First-principles data

Ba4O3(O2) in R-3m | r²SCAN | ρ 5.54 g/cc | formation energy ΔEcp relative to the most competing phases 155 meV/atom | cohesion energy 4.86 eV per atom